Calculated properties

Crystal & Symmetry & Theory & Largest clamped Pockels coefficient r [pm/V] & Clamped n³r in the best direction [pm/V] & Largest clamped n³r over the permittivity along the field [pm/V] \\
\hline
In3AsP2 & Cc & at 0 K, r2SCAN+rVV10 & 3.15 & 106.9 & 7.97 \\